Computed values

Sc2AuGa3 [P3m1] was studied in DFT-PBEsol, where its volume of the conventional unit cell (6 atoms) equals 107.0 Å³.

Na2SnMoO6 [R-3] was studied in DFT-PBEsol, where its volume of the conventional unit cell (hexagonal axes, Z = 3) equals 351.4 Å³ and its volume per atom equals 11.71 Å³.

LuNiC2 [P4/nmm] was studied in DFT-PBEsol, where its volume of the conventional unit cell equals 85.12 Å³, its number of atoms in the cell equals 8 and its volume per atom equals 10.64 Å³.

Within SOGGA11, CdHg3STe3 [Pmm2] is found to have a volume of the conventional unit cell of 287.4 Å³, a number of formula units Z of 1 and a volume per atom of 35.93 Å³.

Within DFT (LDA), K2SnBrI3 [Immm] is found to have a volume of the conventional unit cell of 586.2 Å³, a number of atoms in the cell of 14 and a volume per atom of 41.87 Å³.

Within vdW-DF-C09, diindium pentatelluride [I4/m] is found to have a volume of the conventional unit cell (14 atoms) of 470.4 Å³.

K2NaSbF6 [P2_1/c] was studied in DFT (r2SCAN), where its volume of the conventional unit cell (Z = 2) equals 331.6 Å³.

Within hybrid DFT (HSE06), La3LuAl4O12 [Im-3m] is found to have a volume of the conventional unit cell of 420.7 Å³, a number of formula units Z of 2 and a volume per atom of 10.52 Å³.

Within DFT (r2SCAN), TiVRe10N6 [P-6m2] is found to have a volume of the conventional unit cell of 202.5 Å³, a number of atoms in the cell of 18 and a volume per atom of 11.25 Å³.

Within r2SCAN+U, NaMnVO4 [C2/c] is found to have a volume of the conventional unit cell of 365.7 Å³ and a number of formula units Z of 4.

CaFCl [F-43m] was studied in DFT (LDA), where its volume of the conventional unit cell equals 219.2 Å³, its number of atoms in the cell equals 12 and its volume per atom equals 18.27 Å³.

ordered CuAs1.5P0.5 [R-3] was studied in DFT (r2SCAN), where its volume of the conventional unit cell (hexagonal axes) equals 604.4 Å³, its number of atoms in the cell equals 36 and its volume per atom equals 16.79 Å³.

Within DFT (r2SCAN), YCoF6 [R-3] is found to have a volume of the conventional unit cell (hexagonal axes, 24 atoms) of 343.8 Å³ and a volume per atom of 14.33 Å³.

CuRuO4 [I41md] was studied in DFT (r2SCAN), where its volume of the conventional unit cell (24 atoms) equals 241.9 Å³ and its volume per atom equals 10.08 Å³.

Within HSEsol, Zn5BeSe4Br4 [P-42m] is found to have a volume of the conventional unit cell (Z = 1) of 349.2 Å³ and a volume per atom of 24.94 Å³.

In7SnPb [P312] was studied in r2SCAN+SOC, where its volume of the conventional unit cell equals 243.3 Å³, its number of atoms in the cell equals 9 and its volume per atom equals 27.04 Å³.

Within DFT-PBEsol, lithium potassium tungstate [I-4] is found to have a volume of the conventional unit cell (Z = 2) of 267.4 Å³.

Within DFT (r2SCAN), TiV2Al4 [I4/mmm] is found to have a volume of the conventional unit cell of 211.5 Å³, a number of formula units Z of 2 and a volume per atom of 15.11 Å³.

Ir4RhAl5 [P4/mmm] was studied in DFT (r2SCAN), where its volume of the conventional unit cell equals 133.7 Å³ and its number of atoms in the cell equals 10.

FeCoSn2 [P4/mmm] was studied in SevenNet-0 (machine-learned potential), where its volume of the conventional unit cell (Z = 1) equals 61.56 Å³.

Within DFT-PBEsol, YOsH3 [Cmcm] is found to have a volume of the conventional unit cell of 197.4 Å³ and a number of atoms in the cell of 20.

rock-salt zinc oxide [Fm-3m] was studied in r2SCANh, where its volume of the conventional unit cell equals 77.04 Å³ and its number of atoms in the cell equals 8.

MnFe2SiGe [P2/m] was studied in DFT (r2SCAN), where its volume of the conventional unit cell equals 266.4 Å³, its number of atoms in the cell equals 20 and its volume per atom equals 13.32 Å³.

Within DFT-PBE, quartz-type germanium dioxide is found to have a volume of the conventional unit cell of 128.8 Å³ and a number of atoms in the cell of 9.